Computed values

[r²SCAN+rVV10] RbYCu2Sb2 [P-3m1]: conventional cell volume = 157.2 Å³, number of atoms in the cell = 6